DFT results

When PtCu5Al6 (space group Immm) is calculated with r²SCAN, the Pt 5d PDOS at E_F (states/eV/Pt atom) is 0.11, the Cu 3d PDOS at E_F (states/eV/Cu atom) is 0.051 and the Al 3p PDOS at E_F (states/eV/Al atom) is 0.15.

We ran r²SCAN on Y₂ZnGa₂ (space group #12) and found that its Y 4d PDOS at E_F (states/eV/Y atom) is 0.65, its Zn 3d PDOS at E_F (states/eV/Zn atom) is 0.013, its Ga 4s PDOS at E_F (states/eV/Ga atom) is 0.014 and its Ga 4p PDOS at E_F (states/eV/Ga atom) is 0.24.

When WMoPt₃ (space group #12) is calculated with r²SCAN, the W 5d PDOS at E_F (states/eV/W atom) is 0.72, the Mo 4d PDOS at E_F (states/eV/Mo atom) is 0.97 and the Pt 5d PDOS at E_F (states/eV/Pt atom) is 0.43.

We ran r²SCAN on YIr₄Ga₆ (space group #187) and found that its Y 4d PDOS at E_F (states/eV/Y atom) is 0.58, its Ir 5d PDOS at E_F (states/eV/Ir atom) is 0.40, its Ga 4s PDOS at E_F (states/eV/Ga atom) is 0.047 and its Ga 4p PDOS at E_F (states/eV/Ga atom) is 0.28.

When Hf₂TaIn (space group #123) is calculated with r²SCAN, the Hf 5d PDOS at E_F (states/eV/Hf atom) is 0.72, the Ta 5d PDOS at E_F (states/eV/Ta atom) is 1.16, the In 5s PDOS at E_F (states/eV/In atom) is 0.014 and the In 5p PDOS at E_F (states/eV/In atom) is 0.37.

We ran r²SCAN on EuPtSn (space group #62) and found that its Eu 5d PDOS at E_F (states/eV/Eu atom) is 0.37, its Eu 4f PDOS at E_F (states/eV/Eu atom) is 0.85, its Pt 5d PDOS at E_F (states/eV/Pt atom) is 0.20, its Sn 5s PDOS at E_F (states/eV/Sn atom) is 0.034 and its Sn 5p PDOS at E_F (states/eV/Sn atom) is 0.49.

When Ba2Ag3Ga5 (space group P-4m2) is calculated with r²SCAN, the Ba 5d PDOS at E_F (states/eV/Ba atom) is 0.46, the Ag 4d PDOS at E_F (states/eV/Ag atom) is 0.055, the Ga 4s PDOS at E_F (states/eV/Ga atom) is 0.058 and the Ga 4p PDOS at E_F (states/eV/Ga atom) is 0.45.

When EuPt₂Si₂ (space group #129) is calculated with r²SCAN, the Eu 5d PDOS at E_F (states/eV/Eu atom) is 0.43, the Eu 4f PDOS at E_F (states/eV/Eu atom) is 1.48, the Pt 5d PDOS at E_F (states/eV/Pt atom) is 0.29 and the Si 3p PDOS at E_F (states/eV/Si atom) is 0.32.

We ran r²SCAN on Sc₄BiSbSe₂ (space group #10) and found that its Sc 3d PDOS at E_F (states/eV/Sc atom) is 0.84, its Bi 6s PDOS at E_F (states/eV/Bi atom) is 0.004, its Bi 6p PDOS at E_F (states/eV/Bi atom) is 0.13, its Sb 5s PDOS at E_F (states/eV/Sb atom) is 0.005, its Sb 5p PDOS at E_F (states/eV/Sb atom) is 0.098 and its Se 4p PDOS at E_F (states/eV/Se atom) is 0.051.

We ran r²SCAN on La₂Zn₃Ga₄Al (space group #115) and found that its La 5d PDOS at E_F (states/eV/La atom) is 0.40, its La 4f PDOS at E_F (states/eV/La atom) is 0.097, its Zn 3d PDOS at E_F (states/eV/Zn atom) is 0.012, its Ga 4s PDOS at E_F (states/eV/Ga atom) is 0.048, its Ga 4p PDOS at E_F (states/eV/Ga atom) is 0.26 and its Al 3p PDOS at E_F (states/eV/Al atom) is 0.12.

When Y5Bi3 (space group P63/mcm) is calculated with r2SCAN+rVV10, the Y 4d PDOS at E_F (states/eV/Y atom) is 0.86, the Bi 6s PDOS at E_F (states/eV/Bi atom) is 0.006 and the Bi 6p PDOS at E_F (states/eV/Bi atom) is 0.067.

We ran r²SCAN on ScMg₄Zn₇ (space group #156) and found that its Sc 3d PDOS at E_F (states/eV/Sc atom) is 1.30 and its Zn 3d PDOS at E_F (states/eV/Zn atom) is 0.009.

We ran r²SCAN on Ca₄TlPbN₂ (space group #38) and found that its Ca 3d PDOS at E_F (states/eV/Ca atom) is 0.077, its Tl 6s PDOS at E_F (states/eV/Tl atom) is 0.050, its Tl 6p PDOS at E_F (states/eV/Tl atom) is 0.39, its Pb 6s PDOS at E_F (states/eV/Pb atom) is 0.027, its Pb 6p PDOS at E_F (states/eV/Pb atom) is 0.56 and its N 2p PDOS at E_F (states/eV/N atom) is 0.11.

We ran r²SCAN on HoMn4Al8 (space group I4/mmm) and found that its Ho 5d PDOS at E_F (states/eV/Ho atom) is 0.28, its Mn 3d PDOS at E_F (states/eV/Mn atom) is 0.51 and its Al 3p PDOS at E_F (states/eV/Al atom) is 0.12.

We ran r²SCAN on Sc6Co2Bi (space group Immm) and found that its Sc 3d PDOS at E_F (states/eV/Sc atom) is 0.62, its Co 3d PDOS at E_F (states/eV/Co atom) is 0.39, its Bi 6s PDOS at E_F (states/eV/Bi atom) is 0.012 and its Bi 6p PDOS at E_F (states/eV/Bi atom) is 0.065.

When MnRhZn (space group Cm) is calculated with r²SCAN, the Mn 3d PDOS at E_F (states/eV/Mn atom) is 0.26, the Rh 4d PDOS at E_F (states/eV/Rh atom) is 0.38 and the Zn 3d PDOS at E_F (states/eV/Zn atom) is 0.008.

When Ca₂InBi₄ (space group #139) is calculated with r2SCAN+rVV10, the Ca 3d PDOS at E_F (states/eV/Ca atom) is 0.20, the In 5s PDOS at E_F (states/eV/In atom) is 0.18, the In 5p PDOS at E_F (states/eV/In atom) is 0.16, the Bi 6s PDOS at E_F (states/eV/Bi atom) is 0.028 and the Bi 6p PDOS at E_F (states/eV/Bi atom) is 0.45.

We ran r²SCAN on CrZr2S4 (space group C2/m) and found that its Cr 3d PDOS at E_F (states/eV/Cr atom) is 0.32, its Zr 4d PDOS at E_F (states/eV/Zr atom) is 0.59 and its S 3p PDOS at E_F (states/eV/S atom) is 0.077.

When Sc₃InO₂ (space group #59) is calculated with r²SCAN, the Sc 3d PDOS at E_F (states/eV/Sc atom) is 0.54, the In 5s PDOS at E_F (states/eV/In atom) is 0.010, the In 5p PDOS at E_F (states/eV/In atom) is 0.10 and the O 2p PDOS at E_F (states/eV/O atom) is 0.013.

When Y₅Pd₂In₄ (space group #55) is calculated with r²SCAN, the Y 4d PDOS at E_F (states/eV/Y atom) is 0.80, the Pd 4d PDOS at E_F (states/eV/Pd atom) is 0.11, the In 5s PDOS at E_F (states/eV/In atom) is 0.029 and the In 5p PDOS at E_F (states/eV/In atom) is 0.36.

When ZrPd₃Au₄ (space group #71) is calculated with r²SCAN, the Zr 4d PDOS at E_F (states/eV/Zr atom) is 0.47, the Pd 4d PDOS at E_F (states/eV/Pd atom) is 0.15 and the Au 5d PDOS at E_F (states/eV/Au atom) is 0.075.

When CsCo2Se3 (space group Cmcm) is calculated with r2SCAN+rVV10, the Co 3d PDOS at E_F (states/eV/Co atom) is 0.33 and the Se 4p PDOS at E_F (states/eV/Se atom) is 0.14.

We ran r²SCAN on La₄MgPt (space group #216) and found that its La 5d PDOS at E_F (states/eV/La atom) is 1.10, its La 4f PDOS at E_F (states/eV/La atom) is 0.11 and its Pt 5d PDOS at E_F (states/eV/Pt atom) is 0.17.

When CaLaSeS (space group #160) is calculated with r2SCAN+rVV10, the Ca 3d PDOS at E_F (states/eV/Ca atom) is 0.24, the La 5d PDOS at E_F (states/eV/La atom) is 1.03, the La 4f PDOS at E_F (states/eV/La atom) is 0.15, the Se 4p PDOS at E_F (states/eV/Se atom) is 0.069 and the S 3p PDOS at E_F (states/eV/S atom) is 0.064.